Computed values

Experimentally, Ca2Si (Pnma) has a density of 2.17 g/cm³ (PbCl2 type). orthorhombic Ca<sub>2</sub>Si was studied in r²SCAN+rVV10, where its theoretical density equals 2.20 g cm⁻³, its energy relative to competing phases equals -45 meV atom⁻¹ and its cohesive energy per atom equals 3.65 eV/atom.